1. ordered Ba$_{1.5}$Sr$_{0.5}$MgSi$_2$O$_7$ in Cm, holes: r2SCAN with spin–orbit coupling (remark: The holes are so heavy that they may hop rather than move in bands, which the calculation assumes) Seebeck coefficient at 300 K (doping 1e+18 per cm³) 757 μV/K, Seebeck coefficient at 300 K (doping 1e+19 per cm³) 558 μV/K, Seebeck coefficient at 300 K (doping 1e+20 per cm³) 361 μV/K, Seebeck coefficient at 300 K (doping 1e+21 per cm³) 171 μV/K
2. LaNiCu$_2$ in R3m: PET-OMat-S (machine-learned potential) (remark: without LO-TO splitting) highest zone-center phonon 234 cm-1
3. Bi$_2$GeO$_5$ in C2/c: hybrid DFT (HSE06) computed least direct gap 3.86 eV, computed band gap with spin-orbit coupling 3.42 eV, computed least direct gap with spin-orbit coupling 3.44 eV [experiment: Bi2GeO5 (orthorhombic, Cmc21): optical gap = 3.35 eV (powder, nanostructure, from absorption edge near 370 nm, nanosheet microflowers, UV-vis diffuse reflectance)]
4. SrPd$_2$Al$_{10}$ in Cmcm: DFT (r2SCAN) resistivity times mean free path along worst axis 27.2 ×10⁻¹⁶ Ω m²